Calculated properties

crystal; symmetry; system; method; result
Y3Zn9Al2(100) slab; Immm, orthorhombic; Y3Zn9Al2 termination above Y3Zn9Al2; r2SCAN; surface relaxation Δz of the outer Al atoms (relative to the slab center, outward positive) -0.01 Å
epsilon-bismuth oxide(110) slab; -; BiO termination above BiO and 2 O; r2SCAN; "surface relaxation Δz of the outer O atoms (relative to the slab center, outward positive) -0.01 Å; surface relaxation Δz of the outer Bi atoms (relative to the slab center, outward positive) -0.04 Å"
NaSbF6; Fm-3m; (110) surface, ending in 2 F over NaSbF2; r2SCAN; surface relaxation Δz of the outer F atoms (relative to the slab center, outward positive) 0.01 Å
PrRhSi2(010) slab; Cmcm, orthorhombic; Si termination above Pr; r2SCAN; surface relaxation Δz of the outer Si atoms (relative to the slab center, outward positive) -0.15 Å
dolomite CaMg(CO3)2; R-3; (0001) surface, ending in half a plane of Ca over CO3; r2SCAN; surface relaxation Δz of the outer Ca atoms (relative to the slab center, outward positive) -0.34 Å
antiperovskite Mn3PdN(110) slab; -; half a layer of Mn termination above MnPdN; r2SCAN; surface relaxation Δz of the outer Mn atoms (relative to the slab center, outward positive) -0.09 Å
Sc6MnSb2; P-62m; (10-10) surface, ending in Sc over Sb; r2SCAN; surface relaxation Δz of the outer Sc atoms (relative to the slab center, outward positive) -0.27 Å
Ru2SeS3(001) slab; P2_1, monoclinic; SeS termination above 2 Ru; r2SCAN; "surface relaxation Δz of the outer S atoms (relative to the slab center, outward positive) -0.09 Å; surface relaxation Δz of the outer Se atoms (relative to the slab center, outward positive) 0.07 Å"